## orthorhombic Ca1 In2 Rh1 [No. 62]
r2SCAN results
density: 6.95 g/cm³
energy above competing phases: -36 meV/atom
cohesive energy: 3.71 eV/atom
states at Fermi level: 0.35 per eV per atom

## SnAl2GeP4 [Fmm2]
rMS-RPBEl results
density of states within about 0.2 eV of the Fermi level: 0.118 states/eV per atom

## Bi2SiS5 [P21/c]
HSE06+D3 results
computed band gap: 2.64 eV

## Nb2Cu, (001) film, about 9 Å thick, with Zr for the outermost Nb
PBEsol results
density of states within about 0.2 eV of the Fermi level: 1.050 states/eV per atom